Simulation summary

Formula & Symmetry & Case & Method & Remark & Result \\
\hline
CeFe3B2 & Cmmm, No. 65 & - & r2SCAN meta-GGA & - & compression modulus 159 GPa \\
In6AlAs2Sb5 & Cm & neutral In vacancy (site 4 of 6), 42-atom cell, from the pure elements & vdW-DF2 & doubtful: it includes the strain energy of another functional's geometry & E_form 0.61 eV \\
CuNb3O8 & P2_1/c, No. 14 & temperature: 300 K & r2SCAN meta-GGA & - & κ_lat 2.0 W/m-K; lattice thermal conductivity κ_pure of isotopically pure material 2.0 W/m-K; lattice contribution to the thermal conductivity with 100 nm grains 1.7 W/m-K; lattice thermal diffusivity 0.72 mm²/s; C_V 2.76 MJ/(m³ K); anharmonic linewidth/frequency (heat-capacity-weighted, %) 4.0 \\
CaCoB4 & Pbam, No. 55 & - & r2SCAN meta-GGA & - & abs. cross section per particle volume (small sphere in water, 400–700 nm) 12 μm²/μm³; abs. cross section per particle volume (small sphere in water, 700–1350 nm) 4.2 μm²/μm³ \\
Na2Nb2Se3Te & P3m1 & - & DFT-LDA & - & mean atomic volume 20.8 Å3/atom \\
Ga2Si2O7 & Fd-3m, No. 227 & - & DFT (PBEsol) & without LO-TO splitting & ω_max(Γ) 924 cm⁻¹ \\
TaRuS4 & Amm2 & - & r2SCAN+rVV10 & - & visible light transmittance of a 10 nm film 33 %; energy width ΔE of the hyperbolic window 0.19 eV; mean imaginary dielectric constant ε₂ due to interband transitions at wavelengths of 800 to 2500 nm 2.8 \\
chalcopyrite cadmium silicon diarsenide & - & - & r2SCAN meta-GGA & - & wavenumber of the lowest-lying optical phonon at the Brillouin zone centre (negative if imaginary) 51.05 cm⁻¹ \\
C16H16S2 & P21/c & - & HSE06 hybrid DFT & - & theoretical minimum direct energy gap 3.35 eV; theoretical energy gap including spin-orbit interaction 3.31 eV \\
K3In(IO3)6 & P-1 & - & r2SCAN meta-GGA & - & m_e* 1.40 m_0 \\
PbSr3S4 & P4/mmm, No. 123 & - & DFT (PBEsol) & - & wavenumber of the lowest-lying optical phonon at the Brillouin zone centre (negative if imaginary) 41.65 cm⁻¹; average ε_∞ 7.064; mean long-wavelength refractive index 2.658 \\
Mn2IrCo2PtAl2 & Imma & - & r2SCAN meta-GGA & - & near-Fermi-level density of states (DOS, window half-width ≈ 0.4 eV) 0.396 states/eV per atom; spin polarization ratio near the Fermi energy 32.91 %; max. atomic spin moment m_s 3.481 μB \\
LiInPaCl6 & P-31c, No. 163 & - & r2SCAN+rVV10 & - & average Bader volume of Li 3.7 Å³; average Bader volume of In 30.9 Å³; average Bader volume of Pa 19.7 Å³; average Bader volume of Cl 34.3 Å³ \\
InGa2N3 & Cmc2_1, No. 36 & nitrogen vacancy (V_N), 4a site at (0, 0.19, 0.59) & r2SCAN with HSE06 band edges & - & ε(3+/2+) − E_v 0.24 eV; E_c − ε(3+/2+) 1.92 eV; ε(2+/+) − E_v 0.27 eV; E_c − ε(2+/+) 1.89 eV; ε(+/0) − E_v 2.15 eV; E_c − ε(+/0) 0.02 eV \\
Li4Co7O16 & P2_1, No. 4 & - & CAM-B3LYP & - & mean atomic volume 9.5 Å3/atom \\
PrErH2Cl4 & P-6m2 & S on Cl's site, site 2h at 1/3 2/3 0.37, in equilibrium with the phases into which the crystal would decompose & r2SCAN+rVV10 with HSE06 band edges & - & formation energy at the VBM for charge state +1 -0.62 eV; formation energy at the VBM for charge state 0 3.10 eV; formation energy at the VBM for charge state -1 4.99 eV \\